First-principles data

We ran PET-OMat-S (machine-learned potential) on titanium niobium oxide (TiNbO4) (space group Cmmm, No. 65) and found that its cell volume is 138.0 Å³ and its number of atoms in the cell is 12.